When HgIn2NpI6 [R3] is calculated with r2SCAN+U, the energy above hull is 144 meV/atom and the density is 4.85 g/cm³.
We ran r2SCAN+rVV10 on Cd4BeSe5 [I-4] and found that its energy above hull is 15 meV/atom, its cohesive energy is 3.03 eV/atom and its density is 5.54 g/cm³.
When YAsSe4 [P-1] is calculated with r2SCAN+rVV10, the energy above hull is 97 meV/atom, the cohesive energy is 3.92 eV/atom and the density is 4.82 g/cm³.
When MgMoF5 [C2/c] is calculated with r2SCAN+U, the energy above hull is 69 meV/atom and the density is 3.79 g/cm³.
We ran r2SCAN+rVV10 on Cr2Ta2O11 [R-3m] and found that its energy above hull is 0.0 meV/atom, its cohesive energy is 6.08 eV/atom, its density is 5.08 g/cm³ and its formation energy with spin-orbit coupling is -2.375 eV/atom.
When C24H26O6S2 [P-1] is calculated with r2SCAN+rVV10, the energy above hull is 170 meV/atom, the cohesive energy is 4.88 eV/atom and the density is 1.43 g/cm³.
We ran r2SCAN+U+rVV10 on NaTlMnBr4 [P2_1/m] and found that its energy above hull is 74 meV/atom, its density is 4.62 g/cm³ and its formation energy with spin-orbit coupling is -1.240 eV/atom.
We ran DFT (r2SCAN) on SrGeRuO6 [P-31c] and found that its energy above hull is 52 meV/atom, its cohesive energy is 5.01 eV/atom and its density is 4.96 g/cm³.
We ran r2SCAN+rVV10 on Cs4LaAc3Se8 [R-3m] and found that its energy above hull is 2 meV/atom, its cohesive energy is 4.63 eV/atom, its density is 5.48 g/cm³ and its formation energy with spin-orbit coupling is -2.097 eV/atom.
We ran r2SCAN+U on beta-CoSO4 and found that its energy above hull is 0.0 meV/atom and its density is 3.75 g/cm³. In experiments on CoSO4 (Pnma), the density is 3.71 g/cm³ (H0_9 type).
We ran r2SCAN+rVV10 on Rb2CaCl3F [Immm] and found that its energy above hull is 41 meV/atom, its cohesive energy is 4.05 eV/atom and its density is 2.83 g/cm³.
We ran DFT (r2SCAN) on Cs3RuOF5 [I4mm] and found that its energy above hull is 22 meV/atom, its cohesive energy is 4.04 eV/atom and its density is 4.70 g/cm³.
When HgZnS2 [Pna2_1] is calculated with DFT (r2SCAN), the energy above hull is 22 meV/atom, the cohesive energy is 2.55 eV/atom, the density is 6.09 g/cm³ and the formation energy with spin-orbit coupling is -0.596 eV/atom.
We ran r2SCAN+rVV10 on C9H8Br2O [P2_1/c] and found that its energy above hull is 174 meV/atom, its cohesive energy is 4.82 eV/atom and its density is 2.18 g/cm³.
We ran r2SCAN+rVV10 on Ba4Ga2Te2S5 [P4/mbm] and found that its energy above hull is 0.0 meV/atom, its cohesive energy is 4.54 eV/atom, its density is 5.00 g/cm³ and its formation energy with spin-orbit coupling is -1.822 eV/atom.
We ran r2SCAN+rVV10 on CsTlTcBr6 [C2] and found that its energy above hull is 129 meV/atom, its cohesive energy is 3.04 eV/atom, its density is 4.28 g/cm³ and its formation energy with spin-orbit coupling is -0.941 eV/atom.
We ran r2SCAN+rVV10 on K6CrP4 [P6_3mc] and found that its energy above hull is 26 meV/atom, its cohesive energy is 2.58 eV/atom and its density is 2.07 g/cm³.
We ran r2SCAN+rVV10 on CsRbOs2O8 [C2/m] and found that its energy above hull is 85 meV/atom, its cohesive energy is 4.80 eV/atom, its density is 4.09 g/cm³ and its formation energy with spin-orbit coupling is -1.332 eV/atom.
We ran r2SCAN+U on GaCrTiO6 [P4_2nm] and found that its energy above hull is 110 meV/atom and its density is 4.96 g/cm³.
We ran DFT (r2SCAN) on half-Heusler NbCoGe and found that its energy above hull is 0.0 meV/atom, its cohesive energy is 5.52 eV/atom and its density is 8.18 g/cm³.
We ran r2SCAN+U+rVV10 on SrMnInBr5 [C2/c] and found that its energy above hull is 89 meV/atom and its density is 3.81 g/cm³.
We ran DFT (r2SCAN) on orthorhombic CuTa2O6 [Pmmm] and found that its energy above hull is 2 meV/atom, its cohesive energy is 6.67 eV/atom, its density is 8.15 g/cm³ and its formation energy with spin-orbit coupling is -2.569 eV/atom.
We ran r2SCAN+rVV10 on C16H14N4O5 [P-1] and found that its energy above hull is 207 meV/atom, its cohesive energy is 5.15 eV/atom and its density is 1.56 g/cm³.
When Cs2Fe2P3O8F7 [Aea2] is calculated with r2SCAN+U, the energy above hull is 10 meV/atom and the density is 3.48 g/cm³.
We ran r2SCAN+U+rVV10 on TlAgMn2Br6 [C2/c] and found that its energy above hull is 104 meV/atom, its density is 4.72 g/cm³ and its formation energy with spin-orbit coupling is -0.920 eV/atom.
We ran DFT (r2SCAN) on Rb4B9Se9 [P-1] and found that its energy above hull is 0.0 meV/atom, its cohesive energy is 4.40 eV/atom and its density is 3.42 g/cm³.
When Y2TeSeS [C2/m] is calculated with r2SCAN+rVV10, the energy above hull is 108 meV/atom, the cohesive energy is 5.39 eV/atom, the density is 4.80 g/cm³ and the formation energy with spin-orbit coupling is -1.993 eV/atom.
We ran DFT (r2SCAN) on Bi4TaO8Cl [P4/mmm] and found that its energy above hull is 68 meV/atom, its cohesive energy is 4.70 eV/atom, its density is 9.26 g/cm³ and its formation energy with spin-orbit coupling is -1.628 eV/atom.
When Tl3Ca2SbO6 [C2/m] is calculated with DFT (r2SCAN), the energy above hull is 55 meV/atom, the cohesive energy is 4.32 eV/atom, the density is 7.84 g/cm³ and the formation energy with spin-orbit coupling is -1.780 eV/atom.
We ran DFT (r2SCAN) on Tl3NpF8 [Pm-3m] and found that its energy above hull is 45 meV/atom, its cohesive energy is 4.27 eV/atom, its density is 7.35 g/cm³ and its formation energy with spin-orbit coupling is -2.761 eV/atom.
We ran r2SCAN+rVV10 on Cu2TiF8 [C2/m] and found that its energy above hull is 85 meV/atom, its cohesive energy is 4.45 eV/atom and its density is 4.17 g/cm³.
When NbOBr2Cl [C2] is calculated with r2SCAN+rVV10, the energy above hull is 1 meV/atom, the cohesive energy is 4.48 eV/atom and the density is 4.05 g/cm³.